First-principles data

## La2AgP2O (space group C2/m), holes
HSE06+SOC results
Seebeck coefficient at 900 K (doping 1e+18 per cm³): 83 μV/K
Seebeck coefficient at 900 K (doping 1e+19 per cm³): 332 μV/K
Seebeck coefficient at 900 K (doping 1e+20 per cm³): 209 μV/K
Seebeck coefficient at 900 K (doping 1e+21 per cm³): 66 μV/K

## coesite (silica) (space group C2/c), free holes
HSE06+SOC results
Seebeck coefficient at 900 K (doping 1e+18 per cm³): 825 μV/K
Seebeck coefficient at 900 K (doping 1e+19 per cm³): 627 μV/K
Seebeck coefficient at 900 K (doping 1e+20 per cm³): 429 μV/K
Seebeck coefficient at 900 K (doping 1e+21 per cm³): 235 μV/K

## rhombohedral Cd5TeS4 (space group R3m), free holes
r²SCAN+SOC results
remark: The undoped crystal's own electrons and holes change the coefficient by 10 μV/K or more up to 10¹⁹ per cm³ at 300 K, up to 10¹⁹ at 600 K and up to 10²⁰ at 900 K, and the second set's often at heavier doping and lower temperature too. Those values, of which some even have their sign reversed, hang on the gap, and on giving electrons and holes the same relaxation time. r2SCAN can close a real gap. HSE06 gives these bands a gap of 0.31 eV
Seebeck coefficient at 900 K (doping 1e+18 per cm³): -55 μV/K
Seebeck coefficient at 900 K (doping 1e+19 per cm³): -20 μV/K
Seebeck coefficient at 900 K (doping 1e+20 per cm³): 94 μV/K

## triclinic C6H4CuN5 (space group P-1), free holes
HSE06+SOC results
remark: The holes are so heavy that they may hop rather than move in bands, which the calculation assumes
Seebeck coefficient at 900 K (doping 1e+18 per cm³): 800 μV/K
Seebeck coefficient at 900 K (doping 1e+19 per cm³): 602 μV/K
Seebeck coefficient at 900 K (doping 1e+20 per cm³): 403 μV/K
Seebeck coefficient at 900 K (doping 1e+21 per cm³): 202 μV/K

## BaAgGaF6 (space group P312), holes
HSE06+SOC results
remark: The holes are so heavy that they may hop rather than move in bands, which the calculation assumes
Seebeck coefficient at 900 K (doping 1e+18 per cm³): 875 μV/K
Seebeck coefficient at 900 K (doping 1e+19 per cm³): 677 μV/K
Seebeck coefficient at 900 K (doping 1e+20 per cm³): 478 μV/K
Seebeck coefficient at 900 K (doping 1e+21 per cm³): 278 μV/K

## hexagonal antiperovskite Ba3SbN (space group P63/mmc), electrons
r²SCAN+SOC results
remark: The undoped crystal's own electrons and holes change the coefficient by 10 μV/K or more up to 10¹⁸ per cm³ at 900 K, and the second set's often at heavier doping and lower temperature too. Those values hang on the gap, and on giving electrons and holes the same relaxation time. r2SCAN usually makes a gap too narrow. HSE06 gives these bands a gap of 1.30 eV
Seebeck coefficient at 900 K (doping 1e+18 per cm³): -606 μV/K
Seebeck coefficient at 900 K (doping 1e+19 per cm³): -432 μV/K
Seebeck coefficient at 900 K (doping 1e+20 per cm³): -246 μV/K
Seebeck coefficient at 900 K (doping 1e+21 per cm³): -120 μV/K

## rhombohedral Ag2HfTeO6 (space group R3), electrons in the conduction band
HSE06+SOC results
Seebeck coefficient at 900 K (doping 1e+18 per cm³): -514 μV/K
Seebeck coefficient at 900 K (doping 1e+19 per cm³): -318 μV/K
Seebeck coefficient at 900 K (doping 1e+20 per cm³): -141 μV/K

## monoclinic Sc2GeTe4 (space group C2/m), electrons in the conduction band
HSE06+SOC results
Seebeck coefficient at 900 K (doping 1e+18 per cm³): -243 μV/K
Seebeck coefficient at 900 K (doping 1e+19 per cm³): -431 μV/K
Seebeck coefficient at 900 K (doping 1e+20 per cm³): -263 μV/K
Seebeck coefficient at 900 K (doping 1e+21 per cm³): -94 μV/K

## rhombohedral AgAu3S2 (space group R-3m), electrons in the conduction band
HSE06+SOC results
Seebeck coefficient at 900 K (doping 1e+18 per cm³): -578 μV/K
Seebeck coefficient at 900 K (doping 1e+19 per cm³): -384 μV/K
Seebeck coefficient at 900 K (doping 1e+20 per cm³): -224 μV/K
Seebeck coefficient at 900 K (doping 1e+21 per cm³): -126 μV/K

## orthorhombic La3SnO6 (space group Cmc2_1), free holes
r²SCAN+SOC results
remark: The undoped crystal's own electrons and holes change the coefficient by 10 μV/K or more up to 10²⁰ per cm³ at 300 K, up to 10²⁰ at 600 K and up to 10²¹ at 900 K, and the second set's often at heavier doping and lower temperature too. Those values, of which some even have their sign reversed, hang on the overlap, and on giving electrons and holes the same relaxation time. r2SCAN can close a real gap. HSE06 gives these bands no gap
Seebeck coefficient at 900 K (doping 1e+18 per cm³): 1 μV/K
Seebeck coefficient at 900 K (doping 1e+19 per cm³): 1 μV/K
Seebeck coefficient at 900 K (doping 1e+20 per cm³): 2 μV/K
Seebeck coefficient at 900 K (doping 1e+21 per cm³): -2 μV/K

## monoclinic Ca3B2S6 (space group C2/c), free holes
r²SCAN+SOC results
Seebeck coefficient at 900 K (doping 1e+18 per cm³): 733 μV/K
Seebeck coefficient at 900 K (doping 1e+19 per cm³): 534 μV/K
Seebeck coefficient at 900 K (doping 1e+20 per cm³): 336 μV/K
Seebeck coefficient at 900 K (doping 1e+21 per cm³): 139 μV/K

## orthorhombic KGaH2 (space group Cmcm), free holes
r²SCAN+SOC results
Seebeck coefficient at 900 K (doping 1e+18 per cm³): 696 μV/K
Seebeck coefficient at 900 K (doping 1e+19 per cm³): 498 μV/K
Seebeck coefficient at 900 K (doping 1e+20 per cm³): 298 μV/K
Seebeck coefficient at 900 K (doping 1e+21 per cm³): 86 μV/K

## trigonal Ba3SeS2 (space group P-3m1), free holes
HSE06+SOC results
Seebeck coefficient at 900 K (doping 1e+18 per cm³): 752 μV/K
Seebeck coefficient at 900 K (doping 1e+19 per cm³): 554 μV/K
Seebeck coefficient at 900 K (doping 1e+20 per cm³): 358 μV/K
Seebeck coefficient at 900 K (doping 1e+21 per cm³): 179 μV/K

## monoclinic YAs3O9 (space group Cc), electrons in the conduction band
HSE06+SOC results
Seebeck coefficient at 900 K (doping 1e+18 per cm³): -573 μV/K
Seebeck coefficient at 900 K (doping 1e+19 per cm³): -376 μV/K
Seebeck coefficient at 900 K (doping 1e+20 per cm³): -188 μV/K

## cubic TbBi (terbium bismuthide) (space group Fm-3m), free holes
r²SCAN+SOC results
remark: The undoped crystal's own electrons and holes change the coefficient by 10 μV/K or more up to 10²¹ per cm³ at 300 K, up to 10²¹ at 600 K and up to 10²¹ at 900 K, and the second set's often at heavier doping and lower temperature too. Those values, of which some even have their sign reversed, hang on the overlap, and on giving electrons and holes the same relaxation time. r2SCAN can close a real gap. In the DFT code and without spin-orbit coupling, HSE06 gives these bands no gap
Seebeck coefficient at 900 K (doping 1e+18 per cm³): -18 μV/K
Seebeck coefficient at 900 K (doping 1e+19 per cm³): -18 μV/K
Seebeck coefficient at 900 K (doping 1e+20 per cm³): -16 μV/K
Seebeck coefficient at 900 K (doping 1e+21 per cm³): 4 μV/K

## cubic Ag2O (space group Pn-3m), electrons
r²SCAN+SOC results
remark: The undoped crystal's own electrons and holes change the coefficient by 10 μV/K or more up to 10¹⁹ per cm³ at 300 K, up to 10¹⁹ at 600 K and up to 10²⁰ at 900 K, and the second set's often at heavier doping and lower temperature too. Those values hang on the gap, and on giving electrons and holes the same relaxation time. r2SCAN usually makes a gap too narrow. HSE06 gives these bands a gap of 0.99 eV
Seebeck coefficient at 900 K (doping 1e+18 per cm³): -65 μV/K
Seebeck coefficient at 900 K (doping 1e+19 per cm³): -84 μV/K
Seebeck coefficient at 900 K (doping 1e+20 per cm³): -142 μV/K

## orthorhombic Ba2GeS4 (space group Pnma), electrons in the conduction band
r²SCAN+SOC results
Seebeck coefficient at 900 K (doping 1e+18 per cm³): -650 μV/K
Seebeck coefficient at 900 K (doping 1e+19 per cm³): -452 μV/K
Seebeck coefficient at 900 K (doping 1e+20 per cm³): -259 μV/K
Seebeck coefficient at 900 K (doping 1e+21 per cm³): -97 μV/K

## scheelite-type barium tungstate, free holes
HSE06+SOC results
Seebeck coefficient at 900 K (doping 1e+18 per cm³): 864 μV/K
Seebeck coefficient at 900 K (doping 1e+19 per cm³): 666 μV/K
Seebeck coefficient at 900 K (doping 1e+20 per cm³): 467 μV/K
Seebeck coefficient at 900 K (doping 1e+21 per cm³): 270 μV/K

## cubic double perovskite Sr2CaWO6, electrons in the conduction band
r²SCAN+SOC results
Seebeck coefficient at 900 K (doping 1e+18 per cm³): -780 μV/K
Seebeck coefficient at 900 K (doping 1e+19 per cm³): -582 μV/K
Seebeck coefficient at 900 K (doping 1e+20 per cm³): -384 μV/K
Seebeck coefficient at 900 K (doping 1e+21 per cm³): -188 μV/K

## orthorhombic K2YF5 (potassium yttrium pentafluoride) (space group Pnma), free holes
HSE06+SOC results
remark: The holes are so heavy that they may hop rather than move in bands, which the calculation assumes
Seebeck coefficient at 900 K (doping 1e+18 per cm³): 871 μV/K
Seebeck coefficient at 900 K (doping 1e+19 per cm³): 673 μV/K
Seebeck coefficient at 900 K (doping 1e+20 per cm³): 474 μV/K
Seebeck coefficient at 900 K (doping 1e+21 per cm³): 276 μV/K

## monoclinic C6H6AgBF4N4 (space group Pc), electrons in the conduction band
HSE06+SOC results
Seebeck coefficient at 900 K (doping 1e+18 per cm³): -758 μV/K
Seebeck coefficient at 900 K (doping 1e+19 per cm³): -560 μV/K
Seebeck coefficient at 900 K (doping 1e+20 per cm³): -361 μV/K
Seebeck coefficient at 900 K (doping 1e+21 per cm³): -159 μV/K

## Y2CF2 (space group P-3m1), holes
r²SCAN+SOC results
remark: The undoped crystal's own electrons and holes change the coefficient by 10 μV/K or more up to 10¹⁸ per cm³ at 900 K, and the second set's often at heavier doping and lower temperature too. Those values hang on the gap, and on giving electrons and holes the same relaxation time. r2SCAN usually makes a gap too narrow. HSE06 gives these bands a gap of 1.94 eV
Seebeck coefficient at 900 K (doping 1e+18 per cm³): 806 μV/K
Seebeck coefficient at 900 K (doping 1e+19 per cm³): 668 μV/K
Seebeck coefficient at 900 K (doping 1e+20 per cm³): 470 μV/K
Seebeck coefficient at 900 K (doping 1e+21 per cm³): 273 μV/K

## BaSrMg2F8 (space group I-4), electrons
HSE06+SOC results
Seebeck coefficient at 900 K (doping 1e+18 per cm³): -554 μV/K
Seebeck coefficient at 900 K (doping 1e+19 per cm³): -357 μV/K
Seebeck coefficient at 900 K (doping 1e+20 per cm³): -172 μV/K

## monoclinic Sn2Te5 (space group C2/m), electrons in the conduction band
r²SCAN+SOC results
remark: The undoped crystal's own electrons and holes change the coefficient by 10 μV/K or more up to 10¹⁸ per cm³ at 300 K, up to 10¹⁹ at 600 K and up to 10²⁰ at 900 K, and the second set's often at heavier doping and lower temperature too. Those values, of which some even have their sign reversed, hang on the gap, and on giving electrons and holes the same relaxation time. r2SCAN usually makes a gap too narrow. HSE06 gives these bands a gap of 0.32 eV
Seebeck coefficient at 900 K (doping 1e+18 per cm³): 44 μV/K
Seebeck coefficient at 900 K (doping 1e+19 per cm³): -57 μV/K
Seebeck coefficient at 900 K (doping 1e+20 per cm³): -215 μV/K
Seebeck coefficient at 900 K (doping 1e+21 per cm³): -112 μV/K